Task: estimate the DFT (r2SCAN) result for Mg2Au8In [Immm].
Answer: calculated band gap with spin-orbit coupling 0.00 eV